{"compound": "Ba7O4I6", "space_group": "P-1, No. 2", "method": "r2SCAN+rVV10", "magnetic moment [μB/formula unit]": 0.00}